Simulation summary

| Formula | Space group | Functional | Result |
|---|---|---|---|
| Mg₇V₈O₁₅ | Immm | r²SCAN | cell volume V 577.8 Å³; number of formula units Z 2 |
| Ca5Sb3 | P63/mcm | r2SCAN+rVV10 | cell volume V (Z = 2) 487.7 Å³; volume per atom 30.48 Å³ |
| L12 ZrIr3 | Pm-3m | DFT-LDA | cell volume V (Z = 1) 59.80 Å³ |
| ZrCu₂Ga | Fm3̄m | PET-OMAD-S (machine-learned potential) | cell volume V 232.6 Å³; number of atoms in the cell 16 |
| Mg₄ZnSe₅ | Cmc2₁ | r²SCAN | cell volume V 1023 Å³; number of formula units Z 4 |
| CeIr2 | Fd-3m | r2SCAN+D4 | cell volume V 432.2 Å³; number of formula units Z 8 |
| WMo3 | P4/mmm | GGA-PBEsol | cell volume V 61.78 Å³; number of atoms in the cell 4 |
| CoMn₂FeO₆(OH)₂ | Pm | r²SCAN | cell volume V (Z = 1) 115.4 Å³ |
| TiCu₂Ga | P4/mmm | r2SCAN+SOC | cell volume V 54.61 Å³; number of formula units Z 1; volume per atom 13.65 Å³ |
| Hf2V3Os | P63/mmc | r²SCAN | cell volume V 194.2 Å³; number of atoms in the cell 12 |
| aluminum niobate | P2/c | MACE-MPA-0+D3(BJ) (machine-learned potential) | cell volume V 123.3 Å³; number of formula units Z 2 |
| Hg2AsBr | P3m1 | PBE+D3(BJ) | cell volume V 111.5 Å³; number of atoms in the cell 4; volume per atom 27.88 Å³ |